Computed values

At the DFT (r2SCAN) level, the (111) fluorite-type cobalt disilicide surface in Fm-3m, #225 (remark: on (111), O next to Si, H to Co and Si) shows an energy of H2O's fragments side by side in r2SCAN of -1.36 eV.
At the DFT (r2SCAN) level, the (131) GdNiSi2 surface in Cmcm, #63 (remark: on (131), O next to Gd, H to Si) shows an energy of H2O's fragments side by side in r2SCAN of -1.38 eV.